Ba4Cl3FAt4 (I-42m) / PET-MAD-S 1.6+D3(BJ) (machine-learned potential) / volume of the unit cell: 862.1 Å³ / number of formula units Z: 2